{"compound": "Zr3RhPdAuZn3", "space_group": "P-6, hexagonal", "method": "DFT (r2SCAN)", "field gradient Vzz (Zr) [×10²¹ V/m²]": 2.96, "field gradient's asymmetry (Zr)": 0.60, "quadrupole coupling size (Zr) [MHz]": 12.6, "highest NQR line (Zr) [MHz]": 3.56, "field gradient Vzz (Rh) [×10²¹ V/m²]": 15.6, "field gradient's asymmetry (Rh)": 0.00}
{"compound": "MgZn3(CO3)4", "space_group": "R-3", "method": "DFT (r2SCAN)", "remark": "without LO-TO splitting", "highest zone-center phonon frequency [cm⁻¹]": 1436}
{"compound": "IrCuSn4", "space_group": "I4/mcm, tetragonal", "method": "DFT (r2SCAN)", "interband ε2 (3 eV)": 24, "interband ε2 (5 eV)": 12}
{"compound": "TaMoGaC", "space_group": "P-6m2", "method": "DFT (r2SCAN)", "volume [Å³ per atom]": 13.8}
{"compound": "Tl2SrO2", "space_group": "R-3m, rhombohedral", "method": "r2SCAN+rVV10", "nearest neighbours (Sr–O) [Å]": 2.52, "nearest neighbours (Tl–O) [Å]": 2.58}
{"compound": "Sr2PdCuSb2", "space_group": "P-6m2, hexagonal", "method": "r2SCAN+rVV10", "bulk modulus [GPa]": 60}
{"compound": "Ba3PaV2O9", "space_group": "Cm", "method": "r2SCAN+U", "energy above hull [meV/atom]": 20, "density [g/cm³]": 7.04, "formation energy with spin-orbit coupling [eV/atom]": -3.230}
{"compound": "Ti2RuIr", "space_group": "P4/mmm, tetragonal", "method": "DFT (r2SCAN)", "interband ε2 (0.5 eV)": 42, "interband ε2 (0.75 eV)": 27, "interband ε2 (1 eV)": 22, "interband ε2 (1.25 eV)": 19, "interband ε2 (1.5 eV)": 18, "interband ε2 (2 eV)": 27}